Computed values

Calculations on F-43m ZnSe(110) on F-43m AlAs(110) with r2SCAN+rVV10 with dielectric-dependent hybrid r2SCAN band edges (remark: this method missed its lab check) yield a conduction band offset (film relative to the substrate) of -0.14 eV.

With r2SCAN+rVV10, we obtain for ZnS(110) [F-43m] deposited on CuGaS2(110) [I-42d] (remark: this method missed its lab check) a conduction band offset (film relative to the substrate) of 0.29 eV.

Calculations on F-43m GaAs(110) on I-42d CuGaSe2(110) with HSE (remark: this method missed its lab check) yield a conduction band offset (film relative to the substrate) of 0.25 eV.

With HSE, we obtain for CdSe(100) [F-43m] deposited on ZnTe(100) [F-43m], fit 2 (remark: this method missed its lab check) a conduction band offset (film relative to the substrate) of -1.56 eV. In the lab, the interface of ZnTe with CdSe shows a conduction band offset of 1.35 eV (ZnTe's edge is the higher, film).

With r2SCAN+rVV10 with HSE06 band edges, we obtain for Bi2Te3(0001) [R-3m] deposited on MoSe2(0001) [P63/mmc] a conduction band offset (film relative to the substrate) of -1.17 eV.